Calculated properties

Task: estimate the r²SCAN result for rhombohedral O12Tl6U (R-3, no. 148).
Answer: unit cell volume (hexagonal axes) 811.1 Å³ and number of formula units Z 3

Q: What does GGA-PBEsol give for monoclinic GeO4Si3Sr12 (Pm, no. 6)?
A: The unit cell volume (20 atoms) is 499.0 Å³.

Task: estimate the GGA-PBEsol result for NiGa2P3 (Cm).
Answer: unit cell volume (24 atoms) 441.8 Å³

Q: What does GGA-PBE give for hexagonal As2Ga3P (P63mc, no. 186)?
A: The unit cell volume (12 atoms) is 276.6 Å³ and the volume per atom is 23.05 Å³.

Task: estimate the r2SCAN+D3(BJ)-ATM result for orthorhombic InN3Sc2 (Cmcm, no. 63).
Answer: unit cell volume (24 atoms) 281.4 Å³

Q: What does r2SCAN+rVV10 give for cubic GaPd (Pm-3m, no. 221)?
A: The unit cell volume (Z = 1) is 28.94 Å³.

Q: What does r²SCAN give for Mn3Ge (Pm-3n)?
A: The unit cell volume is 112.1 Å³ and the number of atoms in the cell is 8.

Q: What does GGA-PBE give for monoclinic AuNaTe4 (P2/c, no. 13)?
A: The unit cell volume is 407.5 Å³ and the number of formula units Z is 2.

Task: estimate the r²SCAN result for ZrTi3Bi2 (C2/m).
Answer: unit cell volume 566.9 Å³ and number of formula units Z 4

Q: What does MACE-MPA-0 (machine-learned potential) give for tetragonal Ni2Si3 (P-4c2, no. 116)?
A: The unit cell volume is 251.8 Å³, the number of atoms in the cell is 20 and the volume per atom is 12.59 Å³.

Task: estimate the GGA-PBEsol result for theta-Al2Cu (I4/mcm).
Answer: unit cell volume 174.6 Å³ and number of formula units Z 4

Task: estimate the r2SCAN+rVV10 result for damaraite (ClHO3Pb3).
Answer: unit cell volume (Z = 4) 600.0 Å³

Task: estimate the GGA-PBE result for simple cubic Bi (Pm-3m).
Answer: unit cell volume (1 atom) 35.44 Å³ and volume per atom 35.44 Å³

Q: What does HSE06 give for matlockite-type BaClH?
A: The unit cell volume is 140.4 Å³ and the number of formula units Z is 2.

Q: What does PET-OMat-S (machine-learned potential) give for tetragonal BiLi2Mg (P4/mmm, no. 123)?
A: The unit cell volume is 84.88 Å³, the number of formula units Z is 1 and the volume per atom is 21.22 Å³.

Q: What does MACE-MPA-0+D3(BJ) (machine-learned potential) give for Ag4Zn2Si2S7O (P1)?
A: The unit cell volume is 310.9 Å³ and the number of formula units Z is 1.

Task: estimate the PBE+U result for wurtzite MnO (P63mc).
Answer: unit cell volume 55.80 Å³, number of atoms in the cell 4 and volume per atom 13.95 Å³

Task: estimate the r2SCAN+rVV10 result for tetragonal AlCuHgMgSe4 (I-4, no. 82).
Answer: unit cell volume (Z = 2) 387.2 Å³

Task: estimate the r2SCAN+U result for triclinic Ce2Ge3O9 (P-1, no. 2).
Answer: unit cell volume 346.1 Å³ and number of atoms in the cell 28

Task: estimate the WC result for trigonal Br2Cs3I (P-3m1, no. 164).
Answer: unit cell volume (Z = 1) 299.5 Å³ and volume per atom 49.92 Å³

Q: What does GGA-PBEsol give for rhombohedral Al2BaZn (R-3m, no. 166)?
A: The unit cell volume (hexagonal axes, 12 atoms) is 302.6 Å³.

Q: What does r2SCAN+rVV10 give for AgSn5Te6 (C2/m)?
A: The unit cell volume is 722.9 Å³ and the number of formula units Z is 2.

Task: estimate the r²SCAN result for LiTi2Ru (Fm-3m).
Answer: unit cell volume 235.8 Å³, number of formula units Z 4 and volume per atom 14.74 Å³

Q: What does PET-OMAD-S (machine-learned potential) give for tetragonal BiLi3Te4 (I-42m, no. 121)?
A: The unit cell volume (Z = 2) is 505.4 Å³.

Task: estimate the MACE-MPA-0 (machine-learned potential) result for tetragonal CuLaOSb (P4/nmm, no. 129).
Answer: unit cell volume 163.7 Å³ and number of atoms in the cell 8

Q: What does r²SCAN give for orthorhombic Au5Cr (Cmmm, no. 65)?
A: The unit cell volume is 206.3 Å³ and the number of formula units Z is 2.

Task: estimate the r2SCAN+rVV10 result for chalcopyrite BeGeP2.
Answer: unit cell volume (16 atoms) 277.6 Å³

Task: estimate the MACE-MPA-0 (machine-learned potential) result for SrTa2O6 (Pbam).
Answer: unit cell volume (18 atoms) 247.5 Å³

Q: What does r²SCAN give for triclinic CuNi3O6 (P-1, no. 2)?
A: The unit cell volume is 102.0 Å³ and the number of atoms in the cell is 10.

Task: estimate the HSE06 result for KRb3Li2Bi2 (Pm).
Answer: unit cell volume 325.0 Å³ and number of formula units Z 1

Task: estimate the GGA-PBEsol result for hexagonal Bi4IKO6 (P6/mmm, no. 191).
Answer: unit cell volume (12 atoms) 304.2 Å³

Task: estimate the r²SCAN result for orthorhombic CN3Zr4 (Amm2, no. 38).
Answer: unit cell volume (16 atoms) 202.0 Å³